Simulation summary

Zr3SiO8 (space group I-42m), Cl dopant on an O site, site 8i at 0.2 0.2 0.42, in the growth that favours it most by r²SCAN with HSE06 band edges (remark: further charges may be stable) → formation energy with Fermi level at valence band top (charge +1) -2.09 eV, formation energy with Fermi level at valence band top (charge 0) 2.78 eV
Ca2Ti3O8 (space group C2/m), Ca-on-Ti antisite defect, site 4h at 0 0.27 0.5, in the growth that favours it most by r²SCAN with HSE06 band edges (remark: further charges may be stable) → formation energy with Fermi level at valence band top (charge -1) 5.59 eV, formation energy with Fermi level at valence band top (charge -2) 6.76 eV